Computed values

## InBiBa2O6 [Fm-3m, #225]
DFT-r2SCAN results
remark: has imaginary modes; without LO-TO splitting
highest zone-center phonon frequency: 698 cm⁻¹

## barium fluorosilicate [Fm-3m, #225]
PET-MAD-S 1.6 (machine-learned potential) results
remark: without LO-TO splitting
highest zone-center phonon frequency: 706 cm⁻¹

## zinc-blende CdSe [F-43m], +1.5% uniaxial strain along [110]
DFT-PBEsol results
remark: without LO-TO splitting
highest zone-center phonon frequency: 166 cm⁻¹
expt.: unstrained CdSe (zincblende, F-43m): zone-centre TO phonon = 169 cm⁻¹ (300 K)

## InGeS [P4/nmm], on the lattice of YGeS
MACE-MPA-0 (machine-learned potential) results
remark: without LO-TO splitting
highest zone-center phonon frequency: 184 cm⁻¹

## Pd2TiO6 [P-31m, #162]
MACE-MPA-0 (machine-learned potential) results
remark: without LO-TO splitting
highest zone-center phonon frequency: 653 cm⁻¹

## Al4ZnAs4S [R3m, #160]
PET-OMAD-S (machine-learned potential) results
remark: without LO-TO splitting
highest zone-center phonon frequency: 439 cm⁻¹

## Al3PtLa2 [R-3m, #166]
optB88-vdW results
remark: without LO-TO splitting
highest zone-center phonon frequency: 275 cm⁻¹

## Cd4ZnSeTe4 [I-4m2]
vdW-DF results
remark: without LO-TO splitting
highest zone-center phonon frequency: 182 cm⁻¹